Computed values

| Compound | Space group | System | Theory | Remark | CBM effective mass [m_0] |
|---|---|---|---|---|---|
| PbAu₂S₄ | No. 88 | - | r²SCAN | - | 0.93 |
| skutterudite Ge₃Ir₂S₃ | - | - | r²SCAN | - | 1.90 |
| C₁₂H₁₈CdN₁₀O₁₀P₂ | No. 2 | - | r2SCAN+rVV10 | - | 10.00 |
| K₂AcLaTe₄ | No. 10 | - | HSE06 | doubtful | 0.49 |
| ScTaN₂O | No. 26 | - | MS-B86bl | - | 0.75 |
| ZnAlSbSe | No. 160 | - | HLE17 | - | 0.16 |
| CsBaSb | P4/nmm | - | r2SCAN+rVV10 | - | 0.80 |
| LaBiTe | No. 62 | - | r2SCAN+rVV10 | - | 0.46 |
| Lu₈O₈H₇F | No. 160 | P = 5 GPa | GGA-PBEsol | - | 0.83 |
| MnSiS₄ | No. 12 | - | r2SCAN+rVV10 | - | 0.74 |
| K2SI3Br3 | Fmm2 | +2.4% biaxial strain in the (001) plane | PBEsol+D3 | - | 0.30 |
| Na₂BSO₄F₃ | No. 2 | - | r²SCAN | - | 0.59 |
| GaBr₂I | No. 194 | - | r²SCAN | doubtful: it relaxed to a cell whose proportions differ from the given one's by over 8% | 0.55 |
| Na₂InAsIBr₅ | No. 1 | - | GGA-PBEsol | doubtful | 0.89 |
| cubic spinel ZnIn₂O₄ | - | - | r²SCAN | - | 0.22 |
| C₆H₁₈N₂O₁₀Te₂V₂ | No. 14 | - | r2SCAN+U+rVV10 | - | 46.00 |